r2SCAN meta-GGA gives SrFePu2N4 (Cmcm, No. 63) a nearest neighbours (Fe–N) of 1.94 Å, a nearest neighbours (Pu–N) of 2.31 Å and a nearest neighbours (Sr–N) of 2.74 Å.

r2SCAN+U gives Ca2NiIrO6 (P21/c, No. 14) (remark: without LO-TO splitting) a highest zone-center phonon frequency of 725 cm-1.

r2SCAN with HSE06's shift gives amorphous Si41H29N25C5 at 1.886 g/cm³ (remark: a learned potential made the glass; this method failed a lab check: refractive index) a refractive index at 633 nm of 2.372.

r2SCAN with HSE06 band edges gives an interstitial hydrogen atom in Mg3V2O8 (R-3m, No. 166) (in the growth that favours it most) a formation energy with Fermi level in mid gap of 0.06 eV.

r2SCAN+rVV10 predicts that CaSn3Te4 (I4/mmm, No. 139) has a field gradient Vzz (Ca) of 0.188 ×10²¹ V/m², a field gradient's asymmetry (Ca) of 0.01, a quadrupole coupling size (Ca) of 0.186 MHz and a highest NQR line (Ca) of 0.040 MHz.

r2SCAN+rVV10 gives a R-3m Bi (0001)/Pnma Bi2S3 (100) junction (remark: this method failed a lab check: work of separation) a work of separation of 0.31 J/m².

r2SCAN+rVV10 with HSE06 band edges predicts that the Aea2 Si2CN4 (100)/I-43d Th3P4 (110) interface has a valence offset (film less substrate) of -1.67 eV and a conduction offset (film less substrate) of 3.55 eV.

MACE-MPA-0 (machine-learned potential) gives Ag2ScAlO4 (P2/c, No. 13) (2 + 2 superlattice) a formation energy of -2.22 eV/atom.

r2SCAN with HSE06 band edges predicts that a hafnium vacancy in Sr4Hf3SnO12 (P-1, No. 2) (site 1b at 0 0 0.5, in the growth that favours it most) has a formation energy with Fermi level at valence band top (charge 0) of 6.88 eV, a formation energy with Fermi level at valence band top (charge -3) of 11.91 eV and a formation energy with Fermi level at valence band top (charge -4) of 13.86 eV.

r2SCAN+rVV10 predicts that C7H11Cl4N2Sb (C2/c, No. 15) has a distance to the next valence band of 0.01 eV.

r2SCAN meta-GGA gives YCd2 (P6/mmm) (remark: metallic, and in good metals electrons carry most of the heat) an electronic thermal conductivity by Wiedemann Franz at 300 K (PBEsol) of 29 W/(m K), a bulk over shear modulus of 1.68, a longitudinal sound speed of 3.95 km/s, a transverse sound speed of 2.27 km/s, a mean sound speed of 2.53 km/s, a Debye temperature of 260 K and a minimum lattice thermal conductivity of 0.56 W/(m K).

r2SCAN+rVV10 predicts that TlInZrBr6 (P-31c, No. 163) has a nearest neighbours (Zr–Br) of 2.64 Å, a nearest neighbours (In–Br) of 3.20 Å and a nearest neighbours (Tl–Br) of 3.26 Å.

r2SCAN meta-GGA gives Cr5Al (P4/mmm) (remark: doubtful) a lowest optical phonon at the zone centre (negative if imaginary) of 159.3 cm⁻¹.

r2SCAN + SOC predicts that electrons in CaBiO3 (R3) has a highest power factor over relaxation time (300 K) of 14 ×10¹⁰ W/(m K² s), a highest power factor over relaxation time (600 K) of 13 ×10¹⁰ W/(m K² s) and a highest power factor over relaxation time (900 K) of 10 ×10¹⁰ W/(m K² s).

Boltzmann equation in r2SCAN gives MgW6O12 (R-3) (temperature: 300, grain: 50) a mean lattice thermal conductivity at 300 K by the Boltzmann equation in r2SCAN of 13.62 W/(m K), a lattice thermal conductivity in its worst direction at 300 K by the Boltzmann equation in r2SCAN of 12.56 W/(m K), a ratio of the best direction's lattice thermal conductivity to the worst's at 300 K by the Boltzmann equation in r2SCAN of 1.13, a mean width of the phonons, as a share of their frequency, at 300 K by the Boltzmann equation in r2SCAN of 1.18 %, a share of the lattice thermal conductivity that is tunnelling between modes at 300 K by the Boltzmann equation in r2SCAN of 1.97 % and a mean lattice thermal conductivity in r2SCAN at 300 K in grains of 50 nm of 4.2 W/(m K).

r2SCAN + SOC predicts that PdTeI2 (P-1, No. 2) (remark: The undoped crystal's own electrons and holes change the coefficient by 10 μV/K or more up to 10¹⁸ per cm³ at 300 K, up to 10²⁰ at 600 K and up to 10²⁰ at 900 K, and the second set's often at heavier doping and lower temperature too. Those values, of which some even have their sign reversed, hang on the gap, and on giving electrons and holes the same relaxation time. r2SCAN usually makes a gap too narrow. HSE06 gives these bands a gap of 0.49 eV) has a undoped Seebeck coefficient (best conducting, 300 K) of -144 μV/K, a undoped Seebeck coefficient (best conducting, 600 K) of -70 μV/K, a undoped Seebeck coefficient (best conducting, 900 K) of -52 μV/K, a undoped Seebeck coefficient (second, 300 K) of -184 μV/K, a undoped Seebeck coefficient (second, 600 K) of -132 μV/K and a undoped Seebeck coefficient (second, 900 K) of -115 μV/K.

r2SCAN+rVV10 with HSE06 band edges predicts that the PdTe2/single-layer SnO contact (remark: this method failed a lab check: a barrier's change between two contacts, against spectra) has an electron barrier of 2.157 eV and a hole barrier of 1.831 eV.

r2SCAN meta-GGA gives the (10-11) surface of La4Ti3O12 (R-3, No. 148) (outermost layer O, subsurface Ti, from the bulk band edges) a surface ionization energy of 6.57 eV.

r2SCAN meta-GGA gives Sc3Ge2S (Immm, No. 71) a resistivity times mean free path along worst axis of 33.8 ×10⁻¹⁶ Ω m².

r2SCAN+rVV10 gives Mn3RuGaSb5 (R3m, No. 160) (remark: the magnetic order is undecided) a net magnetic moment of 1.12 μB/atom.

DFT (PBEsol) predicts that CrVO4 (C2/m) has a calculated band gap of 0.15 eV. When CrVO4 (phase II) is measured, the band gap is 2.6 eV.

r2SCAN+rVV10 gives IrSeCl (P3m1) a calculated least direct gap of 1.83 eV and a calculated band gap with spin-orbit coupling of 1.37 eV.

r2SCAN + SOC predicts that Ge4Se9 (Pca21) has a valence spin splitting of 0.00 meV, a valence spin splitting coefficient α of 0.11 eV Å, a conduction spin splitting of 8 meV and a conduction spin splitting coefficient α of 0.15 eV Å.

r2SCAN meta-GGA gives NdMg12 (I4/mmm, No. 139) an electron phonon coupling lambda of 0.21, a three lowest branches share of lambda of 18 %, a superconducting temperature without 4f moments of 0.00 K, a superconducting temperature anisotropic without 4f moments of 0.00 K, a Sommerfeld coefficient with phonon enhancement of 13 mJ/(K² mol of formula units) and a states of both spins at Fermi level of 0.34 per eV per atom.

DFT (PBEsol) predicts that Sr2TiRuO6 (P4/mmm, No. 123) (P4/mmm order with 33% unlike pairs) has a volume of 11.8 Å³/atom.

DFT (PBEsol) predicts that Hf2SnN (P63/mmc, No. 194) (on the lattice of Hf2GeN) has a lowest optical phonon at the zone centre (negative if imaginary) of 70.78 cm⁻¹.

r2SCAN meta-GGA predicts that Ag3AuCd2O8 (P-1, No. 2) (-2.4% biaxial strain in the (010) plane) has a volume of 12.2 Å³/atom.

HSE06 + SOC gives La2Zn6Ge3 (P-62m, No. 189) a undoped Seebeck coefficient (300 K) of -35 μV/K, a undoped Seebeck coefficient (600 K) of -44 μV/K and a undoped Seebeck coefficient (900 K) of -35 μV/K.

r2SCAN meta-GGA predicts that PbTiWO6 (P-31c, No. 163) has an electrons per atom (filled shells, W 5d) of 3.0, a band centre from the valence band top (filled shells, W 5d) of -5.45 eV, an electrons per atom (filled shells, O 2p) of 4.9 and a band centre from the valence band top (filled shells, O 2p) of -3.53 eV.

TM gives Al2PAs (Pmc21, No. 26) a volume of 21.4 Å³/atom.

r2SCAN meta-GGA gives CaCuO2 (Cmcm, No. 63) a mean field temperature of 493 K, a Curie Weiss temperature of -379 K and a magnon bandwidth of 456 meV.

DFT-LDA gives K2HgSiSe4 (I-42m, No. 121) a volume of 25.1 Å³/atom.